## Cr2Si2O7 [C2/m]
r²SCAN results
magnetic moment per formula unit: 0.00 μB